r2SCAN+rVV10 predicts that F7 H2 Hg2 (P$\bar{1}$, triclinic) has a nearest neighbours (H–F) of 1.04 Å and a nearest neighbours (Hg–F) of 2.10 Å.
DFT-r2SCAN gives Cu1 Si2 Ti1 (P4/nmm, tetragonal) a reflectance (450 nm) of 50 %, a reflectance (550 nm) of 51 %, a reflectance (633 nm) of 56 % and a reflectance (650 nm) of 57 %.
DFT-HSE06 gives Cs1 Ni1 O2 (I$\bar{4}$2d, tetragonal) a computed least direct gap of 3.17 eV, a density of 5.26 g/cm³ and an energy above competing phases of 97 meV/atom.
r2SCAN with HSE06 band edges predicts that a $\mathrm{Vac_{Ti}}$ center in Ca1 O6 Sc2 Ti1 (R3, rhombohedral) has a zero phonon line (electron capture at charge -3) of 3.01 eV, a relaxation energy (electron capture at charge -3) of 1.05 eV, a mean phonon energy (electron capture at charge -3) of 54 meV, a lower bound on the Huang Rhys factor (electron capture at charge -3) of 19.5, a classical barrier to nonradiative capture (electron capture at charge -3) of 0.92 eV and an emission peak if radiative (electron capture at charge -3) of 1.96 eV.
DFT-r2SCAN predicts that Al2 As1 In1 P2 (P3m1, trigonal) has a hole mass (harmonic mean over directions) of 0.266 m_e.
r2SCAN+rVV10 gives Ge$_{31}$S$_{12}$Se$_{57}$ glass (remark: a learned potential made the glass; its conductivities tend to be high) a Cahill-Pohl minimum thermal conductivity at 300 K of 0.27 W/(m K), a Cahill-Pohl minimum thermal conductivity at high temperature of 0.28 W/(m K), a longitudinal speed of sound of 2.31 km/s and a transverse speed of sound of 1.27 km/s.
DFT-r2SCAN predicts that Cu6 La1 Sr2 (P6/mmm, hexagonal) has an elastic constant (C11) of 92.2 GPa, an elastic constant (C12) of 53.7 GPa, an elastic constant (C13) of 41.9 GPa, an elastic constant (C33) of 65.6 GPa and an elastic constant (C44) of 22.0 GPa.
r2SCAN+rVV10 gives Cd1 Hg2 Mg1 Se4 (I$\bar{4}$2m, tetragonal) an electron mass (in the ab plane) of 0.081 m_e and an electron mass (along c) of 0.093 m_e.
DFT-r2SCAN gives Ag2 O6 Te1 Zn2 (C2/m, monoclinic) a computed smallest direct gap of 1.227 eV.
r2SCAN+rVV10 with HSE06 band edges gives a $\mathrm{P_{In}}$ center in wurtzite InP a unpaired electrons (charge +2) of 0.00, a unpaired electrons (charge +1) of 1 and a unpaired electrons (charge 0) of 0.00.
DFT-r2SCAN predicts that O7 U2 Y1 (R$\bar{3}$m, rhombohedral) has a largest atomic moment of 0.80 μB and a magnetisation of 0.09 T.
DFT-r2SCAN predicts that In1 O8 P2 Ta1 (C2/m, monoclinic) has a gap slope with pressure of -194 meV/GPa, a computed gap slope with log volume of 4.46 eV, a computed least direct gap slope with log volume of 5.00 eV and a hydrostatic bulk modulus of 23.0 GPa.
DFT-r2SCAN predicts that Au1 Cu3 Zn2 (C2/c, monoclinic) has a wavelength (dip in reflectance) of 420 nm and a reflectance (dip in reflectance) of 47 %.
HSE06 with spin–orbit coupling gives electrons as charge carriers in Ba1 O3 Sn2 (Imma, orthorhombic) a Seebeck coefficient at 900 K (doping 1e+18 per cm³) of -605 μV/K, a Seebeck coefficient at 900 K (doping 1e+19 per cm³) of -409 μV/K, a Seebeck coefficient at 900 K (doping 1e+20 per cm³) of -218 μV/K and a Seebeck coefficient at 900 K (doping 1e+21 per cm³) of -66 μV/K.
DFT-r2SCAN predicts that CaGaAs (Pnma) has a nearest neighbours (Ga–As) of 2.52 Å and a nearest neighbours (Ca–As) of 2.97 Å.
DFT-r2SCAN gives Ge2 Ru1 Sc6 (P$\bar{6}$2m, hexagonal) a magnetisation of 0.050 T and a spin polarisation at Fermi level of 59 %.
r2SCAN+rVV10 predicts that amorphous Si74B14Al12 oxide (remark: a learned potential made the glass) has a density of 2.29 g/cm³.
DFT-r2SCAN gives B2 Cu1 Zr2 (Cmmm, orthorhombic) a plasma frequency of 4.20 eV, a rms Fermi velocity of 4.50 ×10⁵ m/s, a resistivity times mean free path of 13.6 ×10⁻¹⁶ Ω m², a lowest plasma frequency of 3.89 eV, a highest plasma frequency of 4.67 eV and a resistivity times mean free path along best axis of 11.2 ×10⁻¹⁶ Ω m².
DFT-r2SCAN gives a random substitutional alloy of SrGa$_{3.6}$Al$_{0.4}$O$_7$ (C2/c, monoclinic) a mixing energy of 1.1 meV/atom, an interaction parameter of 0.036 eV per shared site, a density of 4.52 g/cm³ and a volume above Vegard's law of 0.0 %.
r2SCAN+rVV10 gives As$_{31}$Se$_{69}$ glass (remark: a learned potential made the glass) a mean Born charge (As) of 1.81 e and a mean Born charge (Se) of -0.81 e.
r2SCAN+U predicts that Nb3 O10 U1 (Fddd, orthorhombic) has an electron density of states mass of 1.7 m_e, an effective density of conduction states at 300 K of 5.7e+19 per cm³, a distance to the next conduction band of its spin of 0.18 eV, a distance to the conduction bottom of the other spin of 0.01 eV, a hole density of states mass of 17 m_e and an effective density of valence states at 300 K of 1.8e+21 per cm³.
DFT-r2SCAN gives Cr12 Fe3 S20 (P$\bar{1}$, triclinic) an elastic constant (C24) of -5.3 GPa, an elastic constant (C25) of 3.8 GPa, an elastic constant (C26) of 12.4 GPa, an elastic constant (C34) of -1.1 GPa, an elastic constant (C35) of 4.3 GPa and an elastic constant (C36) of 1.1 GPa.
DFT-r2SCAN predicts that La2Y7 (P-31m) has a volume of 35 Å³ per atom.
DFT-r2SCAN gives Au2 Si2 Sr1 (I4/mmm, tetragonal) a mean Bader basin volume (Sr) of 18.6 Å³, a mean Bader basin volume (Au) of 26.3 Å³ and a mean Bader basin volume (Si) of 16.0 Å³.
DFT-r2SCAN gives Al1 Ga1 O6 Sc2 (P2$_1$/c, monoclinic) a density of 4.87 g/cm³, an energy above competing phases of 37 meV/atom and a cohesive energy of 6.39 eV/atom.
DD-RSH-CAM gives Hf2 O8 Si1 Ti1 (P2/m, monoclinic) a computed smallest direct gap of 5.033 eV.
r2SCAN+rVV10 gives Ce2 Rb2 S6 Sc1 (C2/m, monoclinic) a plasma frequency of 0.15 eV, a rms Fermi velocity of 0.14 ×10⁵ m/s, a resistivity times mean free path of 314 ×10⁻¹⁶ Ω m², a lowest plasma frequency of 0.02 eV, a highest plasma frequency of 0.20 eV and a resistivity times mean free path along best axis of 195 ×10⁻¹⁶ Ω m².
r2SCAN with HSE06 band edges gives Al vacancy in ZnAlAsSe (R3m) (in the growth that favours it most) a formation energy with Fermi level in mid gap of 2.85 eV.
the study of adsorption in HSE06 (starting from r2SCAN+rVV10's structures) predicts that the (0001) face of Br6 Li2 Pa1 (P$\bar{3}$1m, trigonal) (slab: large) has an adsorption energy of CO by HSE06 of -0.04 eV.
HSE06+D3 gives Ba1 F1 S2 Sb1 (Pnma, orthorhombic) a volume of 23 Å³ per atom.
DFT-r2SCAN gives Al1 Ga1 Hf1 (Cmmm, orthorhombic) an elastic constant (C11) of 213 GPa, an elastic constant (C12) of 65.2 GPa, an elastic constant (C13) of 85.1 GPa, an elastic constant (C22) of 203 GPa, an elastic constant (C23) of 57.5 GPa and an elastic constant (C33) of 207 GPa.
mBEEF gives CaCu2S2 (P-3m1) a formation energy of -1.0 eV per atom.